Computed values

| Formula | Symmetry | Case | Method | Remark | Result |
|---|---|---|---|---|---|
| Cs2ZnF5 | P4/mmm | -2% biaxial strain parallel to (001) | PBEsol | doubtful: the average over energy may be far from the value at the Fermi level itself, and can even change the other way | DOS near E_F (about ±0.2 eV) 0.853 states/eV per atom |
| amorphous 58ZnO–31SnO2–11MgO (mol%) | - | - | r²SCAN+rVV10 | a learned potential made the glass | c_v (harmonic, 500 K) 0.531 kJ/(kg K); c_v (harmonic, 600 K) 0.547 kJ/(kg K) |